Simulation summary

Crystal & Space group & Theory & Result \\
\hline
monoclinic TiWNi2Si4 & #10 & PET-OMat-S (machine-learned potential) & unit-cell volume (Z = 1) 106.9 Å³; volume per atom 13.36 Å³ \\
BaMgSn & Pnma & DFT-r2SCAN & unit-cell volume 390.0 Å³; number of formula units Z 4 \\
orthorhombic In4AlGaP2Bi4 & #21 & SevenNet-l3i5 (machine-learned potential) & unit-cell volume (24 atoms) 799.3 Å³ \\
SrAuSF & P4/nmm & r²SCAN+SOC & unit-cell volume (Z = 2) 149.0 Å³ \\
monoclinic NiAg3Al3 & #8 & DFT-PBE & unit-cell volume (Z = 2) 218.8 Å³; volume per atom 15.63 Å³ \\
hexagonal YCo4Ni & #191 & DFT-r2SCAN & unit-cell volume 164.2 Å³; number of atoms in the cell 12; volume per atom 13.68 Å³ \\
tetragonal SnF2 & - & PET-MAD-S 1.6 (machine-learned potential) & unit-cell volume (Z = 4) 216.1 Å³ \\
rhombohedral Zr2Cl & #166 & r²SCAN+rVV10 & unit-cell volume (hexagonal axes, 18 atoms) 408.4 Å³; volume per atom 22.69 Å³ \\